DFT results

According to r²SCAN+rVV10, orthorhombic Ge$_{2}$SeS (Pmc2$_{1}$) has a bulk over shear modulus of 1.35, a longitudinal sound speed of 3.53 km/s, a transverse sound speed of 2.15 km/s, a mean sound speed of 2.38 km/s, a Debye temperature of 251 K and a minimum lattice thermal conductivity of 0.55 W/(m K).
At the r2SCAN level, the (001) surface of Ca4Ru2O9 (P21/c) (ending in O over O and O) shows an outer atoms move out from slab middle (O) of 0.24 Å.
According to r²SCAN with HSE06 band edges, S on Se's site in Ag2PSe3 (P212121) (site 4a at 0.24 0.2 0.79) (remark: further charges may be stable) has a zero phonon line (hole capture at charge -2) of 1.69 eV, a relaxation energy (hole capture at charge -2) of 1.03 eV, a mean phonon energy (hole capture at charge -2) of 7 meV, a lower bound on the Huang Rhys factor (hole capture at charge -2) of 145.1, a classical barrier to nonradiative capture (hole capture at charge -2) of 0.10 eV and an emission peak if radiative (hole capture at charge -2) of 0.66 eV.
According to r²SCAN+U, orthorhombic SnNiLiO$_{4}$ (Imma) has a calculated band gap of 0.54 eV.
According to r2SCAN, Na$_3$CoO$_2$ (P4$_2$/mnm, No. 136) (at 300 K) has a lattice thermal conductivity within one 100 nm grain (a) of 1.8 W/(m K), a lattice thermal conductivity within one 100 nm grain (b) of 1.8 W/(m K) and a lattice thermal conductivity within one 100 nm grain (c) of 2.0 W/(m K).
According to DD-RSH-CAM, Al on Mg's site in SrCaMgSbAs (Cmc21) has a transition level above valence band (+1/0) of 1.68 eV and a transition level below conduction band (+1/0) of 0.02 eV.
At the r2SCAN level, the (100) orthorhombic Cu$_{8}$GeTeS$_{5}$ surface (Pmn2$_{1}$) (remark: perhaps lowered by a distortion) shows a surface energy of 0.23 J/m².
At the r2SCAN level, triclinic VZn$_{2}$BiO$_{6}$ (P$\bar{1}$) shows a mean on site force constant (Bi) of 225 N/m, a mean on site force constant (Zn) of 154 N/m, a mean on site force constant (V) of 774 N/m and a mean on site force constant (O) of 214 N/m.
According to r²SCAN+U, monoclinic Co$_{5}$CaO$_{10}$ (C2/c) (temperature: 300) has a share of the heat-carrying phonons' scattering that is by four-phonon collisions at 300 K by the Boltzmann equation in r2SCAN+U of 4.0 % and a free path beyond which half of the heat is carried at 300 K by the Boltzmann equation in r2SCAN+U of 38.5 nm.
According to r²SCAN shifted to the HSE06 gap, tetragonal Bi$_{2}$YbO$_{4}$I (P4/mmm) has a calculated onset above band gap of 1.05 eV, an onset of direct absorption at 10 per μm of 3.80 eV, a direct absorption at 589 nm of 0.00 per μm and an efficiency of an ideal solar cell 0.5 μm thick by direct absorption of 8.9 %.
At the r²SCAN+rVV10 with HSE06 band edges level, a Ba-site vacancy in orthorhombic Ba$_{2}$OSe (Pmn2$_{1}$) (under growth conditions most conducive to the defect, on the 2a site at (0, 0.07, 0)) shows a formation energy with Fermi level in mid gap of 0.33 eV.
At the r2SCAN level, trigonal Nb$_{2}$Mg$_{4}$O$_{9}$ (P$\bar{3}$c1) shows a mean phonon frequency (Mg) of 318 cm-1, a mean phonon frequency (Nb) of 257 cm-1 and a mean phonon frequency (O) of 453 cm-1.
According to r2SCAN, triclinic Ga$_{2}$ZnSTe$_{2}$Se (P1) (remark: without LO-TO splitting) has a top optical phonon of 318 cm⁻¹.
At the r2SCAN level, orthorhombic Co$_{5}$Fe$_{2}$Si (Pbam) shows a resistivity times mean free path along worst axis of 16.0 ×10⁻¹⁶ Ω m² and a spin polarisation of current of 73 %.
According to r2SCAN, orthorhombic Pb$_{3}$Cd$_{3}$Y$_{2}$ (Pmmm) has a permittivity at 633 nm (ε1) of -13 and a permittivity at 633 nm (ε2) of 18.
At the r2SCAN level, monoclinic Y$_{4}$C$_{7}$ (P2$_{1}$/c) shows a shear modulus of 68.0 GPa, a Young's modulus of 172 GPa, a Poisson ratio of 0.26, a density of 4.58 g/cm³, a hydrostatic bulk modulus of 120 GPa and a universal anisotropy index of 0.30.
According to PBEsol, Ba2SF2 (P-3m1) (on the lattice of Sr2SF2) (remark: without LO-TO splitting) has a top optical phonon of 320 cm⁻¹.
At the r²SCAN+U level, Co3Sb4O6F6 (R3) (remark: without LO-TO splitting) shows a top optical phonon of 716 cm⁻¹.
According to r2SCAN, orthorhombic FeZr$_{2}$P (Amm2) has an energy of formation of -0.85 eV per atom.
At the r²SCAN+U level, tetragonal Fe$_{2}$Cu$_{2}$La$_{2}$Ba$_{2}$O$_{11}$ (P4mm) shows a nearest neighbours (Fe–O) of 1.77 Å, a nearest neighbours (Cu–O) of 1.91 Å, a nearest neighbours (La–O) of 2.65 Å and a nearest neighbours (Ba–O) of 2.79 Å.
At the PBEsol+U level, hexagonal EuCl$_{3}$O$_{12}$ (P6$_{3}$/m) shows an electronic permittivity of 2.74, an ionic permittivity of 5.10, a refractive index of 1.66, a birefringence of 0.067, a reflectance below the gap of 0.061 and an electronic polarisability of 19.0 Å³ per formula unit.
According to r2SCAN, monoclinic Zn$_{6}$CuPd (C2/m) has a field gradient Vzz (Pd) of -2.47 ×10²¹ V/m², a field gradient's asymmetry (Pd) of 0.46, a quadrupole coupling size (Pd) of 39.4 MHz, a highest NQR line (Pd) of 11.4 MHz, a field gradient Vzz (Cu) of 1.48 ×10²¹ V/m² and a field gradient's asymmetry (Cu) of 0.73.
According to r2SCAN, pyrochlore Pt$_{2}$Tl$_{2}$O$_{7}$ has a mean phonon frequency (Tl) of 106 cm-1, a mean phonon frequency (Pt) of 207 cm-1 and a mean phonon frequency (O) of 479 cm-1.
At the r2SCAN level, tetragonal CoZrLa (P4/nmm) shows a net moment of 0.00 μB per atom.
According to r²SCAN+rVV10, orthorhombic AlY$_{4}$Te$_{3}$ (Cmmm) has a wavelength (dip in reflectance) of 400 nm and a reflectance (dip in reflectance) of 27 %.
According to PET-OMat-S (machine-learned potential), tetragonal Pd$_{5}$MgP (P4/mmm) has an energy of formation of -0.60 eV per atom.
According to r2SCAN, the (001) surface of Ag4Cu (C2/m) (11.4 Å film) has a mean distance to the nearest neighbour of 2.687 Å, a distance between the film's outermost nuclei of 10.11 Å and a shortest distance between two atoms of 2.462 Å.
According to r²SCAN with HSE06 band edges, a S-site vacancy in monoclinic CuYTeS (P2$_{1}$/c) (at the allowed chemical potentials that minimize its formation energy) (remark: further charges may be stable) has a formation energy with Fermi level at valence band top (charge +2) of 1.26 eV, a formation energy with Fermi level at valence band top (charge +1) of 1.87 eV and a formation energy with Fermi level at valence band top (charge 0) of 2.35 eV.
According to r2SCAN, Al at infinite dilution in orthorhombic CuZr$_{3}$O (Cmcm) (remark: it replaces Cu) has a heat of solution at saturation of 0.21 eV and a change of volume of 4.4 Å³ per solute atom.
At the PBEsol+SOC level, tetragonal Ba$_{2}$K$_{2}$AsP (P$\bar{4}$m2) shows a calculated smallest direct gap of 0.923 eV.
At the r²SCAN+U level, monoclinic Ti$_{2}$Fe$_{5}$Li$_{5}$O$_{12}$ (C2) shows an energy of formation of -2.22 eV per atom.
According to r2SCAN, orthorhombic Cu$_{2}$CaGeS$_{4}$ (I222) has a lowest optical phonon at the zone centre (negative if imaginary) of 64.49 cm⁻¹.